Calculated properties

* Cu2CoPtAl4 (Cmmm, orthorhombic): r²SCAN conventional cell volume (16 atoms) 207.1 Å³
* UCo2Ga (P6_3/mmc, hexagonal): r²SCAN unit cell volume 122.9 Å³, number of formula units Z 2
* Sr2GaAl7 (P-4m2, tetragonal): LDA unit cell volume 211.0 Å³, number of formula units Z 1, volume per atom 21.10 Å³
* NaYbO2 (R-3m, rhombohedral): HSE cell volume (hexagonal axes, Z = 3) 157.0 Å³
* Mg2RhAu4 (I4/mmm, tetragonal): r2SCAN+rVV10 volume of the conventional unit cell (Z = 2) 248.8 Å³
* ScTaCo2Bi2 (Pmn2_1, orthorhombic): HSE unit cell volume (12 atoms) 223.7 Å³
* Gd2Si2O7 (P2_1/c, monoclinic): r²SCAN unit cell volume 521.8 Å³, number of atoms in the cell 44, volume per atom 11.86 Å³
* DyInO3 (Pnma): HSE unit cell volume (Z = 4) 257.2 Å³
* CuSO4 (P21/m): r²SCAN unit cell volume 134.9 Å³, number of atoms in the cell 12
* Cs3Rb2CuBi2 (R-3m, rhombohedral): PET-OMat-S (machine-learned potential) conventional cell volume (hexagonal axes, 24 atoms) 1106 Å³, volume per atom 46.08 Å³
* LiNdS2 (Cm, monoclinic): r²SCAN unit-cell volume 549.1 Å³, number of formula units Z 6, volume per atom 22.88 Å³
* Sb6O13 (C2, monoclinic): r2SCAN+D3 unit cell volume (38 atoms) 552.5 Å³
* Rb2N3I (P4/mbm, tetragonal): optB88-vdW conventional cell volume 310.6 Å³, number of formula units Z 2
* Ba2SbVN4 (P4mm, tetragonal): rev-vdW-DF2 unit-cell volume 139.5 Å³, number of atoms in the cell 8
* antifluorite Na2S (Fm-3m): r2SCAN+rVV10 volume of the conventional unit cell 273.7 Å³, number of formula units Z 4
* InTe (P-6m2): PBE+D3(BJ) unit cell volume (Z = 4) 281.5 Å³
* B2CTe (I-42d, tetragonal): MACE-MPA-0 (machine-learned potential) unit cell volume (Z = 4) 190.2 Å³
* Zn2Pb2AsP2Sb (C2): GGA-PBEsol cell volume V (16 atoms) 419.2 Å³, volume per atom 26.20 Å³
* W6Ag (Fmmm, orthorhombic): EAM (force field) volume of the conventional unit cell 455.1 Å³, number of formula units Z 4, volume per atom 16.25 Å³
* wurtzite SiGe (P6_3mc, hexagonal): vdW-DF-cx cell volume V (4 atoms) 86.86 Å³
* B19 MoPt: MS0 unit cell volume (Z = 2) 59.25 Å³
* Li4HF3 (Pm-3m): GGA-PBEsol cell volume 64.20 Å³, number of atoms in the cell 8
* Fe3CoNi8 (Pmmm, orthorhombic): GGA-PBEsol unit cell volume 127.0 Å³, number of formula units Z 1, volume per atom 10.58 Å³
* SnCdSeTe (Pmn2_1, orthorhombic): LDA unit cell volume (Z = 2) 208.7 Å³